Simulation summary

## La4In3 (R-3)
PBEsol results
volume of the conventional unit cell (hexagonal axes): 1246 Å³
number of atoms in the cell: 42

## ZrTiVO6 (Pca21)
r2SCAN+U results
volume of the conventional unit cell: 379.1 Å³
number of atoms in the cell: 36

## cubic NiHgF3 (Pm-3m)
r²SCAN results
volume of the conventional unit cell: 64.89 Å³
number of atoms in the cell: 5

## cubic LiCa2ReO6 (Fm-3m)
PBEsol results
volume of the conventional unit cell (40 atoms): 443.9 Å³